Computed values

tetragonal TiHg2Cd (P4/mmm, No. 123) | r²SCAN | Fermi-level DOS including spin-orbit effects: 0.54 per eV per atom
CoNiPt2 (Cmmm) | r²SCAN | Fermi-level DOS including spin-orbit effects: 0.73 per eV per atom | binding energy per atom relative to free atoms (SOC included): 5.00 eV/atom
rhombohedral Ca4Pu3TiN8 (R-3m, No. 166) | r²SCAN | Fermi-level DOS including spin-orbit effects: 0.41 per eV per atom
cubic HfPtCuIn (F-43m, No. 216) | r²SCAN | Fermi-level DOS including spin-orbit effects: 0.34 per eV per atom
monoclinic LaIrC2 (Cc, No. 9) | r²SCAN | Fermi-level DOS including spin-orbit effects: 0.14 per eV per atom | binding energy per atom relative to free atoms (SOC included): 6.78 eV/atom
tetragonal RbMnTe2 (I-4m2, No. 119) | r2SCAN+rVV10 | Fermi-level DOS including spin-orbit effects: 0.40 per eV per atom
monoclinic SrAu11Ga (C2/m, No. 12) | r²SCAN | Fermi-level DOS including spin-orbit effects: 0.26 per eV per atom
tetragonal TlPuO (P4/nmm, No. 129) | r²SCAN | Fermi-level DOS including spin-orbit effects: 0.77 per eV per atom
tetragonal Sr2ScPt4Al3 (P-4m2, No. 115) | r²SCAN | Fermi-level DOS including spin-orbit effects: 0.52 per eV per atom
MgHfCu4 (F-43m) | r²SCAN | Fermi-level DOS including spin-orbit effects: 0.28 per eV per atom | binding energy per atom relative to free atoms (SOC included): 4.03 eV/atom
Cu3Sn4 (C2/m) | r²SCAN | Fermi-level DOS including spin-orbit effects: 0.33 per eV per atom
tetragonal La5InSn2 (I4/mcm, No. 140) | r²SCAN | Fermi-level DOS including spin-orbit effects: 0.65 per eV per atom